## CsScP2Se7 [C2, monoclinic]
r²SCAN+rVV10 results
energy above hull (E_hull): 0.0 meV per atom
cohesion energy: 3.62 eV atom⁻¹
mass density: 4.09 g/cm3